When orthorhombic Au8Mg2Ge in Immm is calculated with DFT (r2SCAN), the average net Bader charge per Mg atom is 1.66 e, the average net Bader charge per Au atom is -0.49 e and the average net Bader charge per Ge atom is 0.61 e.

When tetragonal GaIr3 in I4/mmm is calculated with DFT (r2SCAN), the average net Bader charge per Ir atom is -0.30 e and the average net Bader charge per Ga atom is 0.90 e.